Calculated properties

Sc₃GeSe₂ [Immm, #71]; HSE12; unit cell volume (12 atoms) 245.6 Å³
CuGaBiI [P6₃mc, #186]; DFT (PBE); unit cell volume (Z = 2) 251.9 Å³